Calculations on Nb2TaTi (Fm-3m) with GGA-PBE yield a magnetic moment of 0.00 μB per formula unit.
With r2SCAN meta-GGA, we obtain for Al4FeY (Pmma) a magnetic moment of 0.00 μB per formula unit.
With HSE06+D3, we obtain for Mg2LaI7 (Cmcm) a magnetic moment of 0.00 μB per formula unit.
With HSE06 hybrid DFT, we obtain for SnHgCuAgS4 (I-4) a magnetic moment of 0.00 μB per formula unit.